First-principles data

compound  symmetry  method  remark  result
Ba2ZnO3  Cmcm, #63  r2SCAN meta-GGA  -  conventional cell volume 435.4 Å³; number of atoms in the cell 24
GeSiO4  P6_3, #173  rigid-ion Morse (force field)  doubtful  conventional cell volume (12 atoms) 226.3 Å³; volume per atom 18.86 Å³